DFT results

GdScS3 (Pnma) by DFT-HSE06 (remark: in its own antiferromagnetic order) → net magnetic moment 0.00 μB per formula unit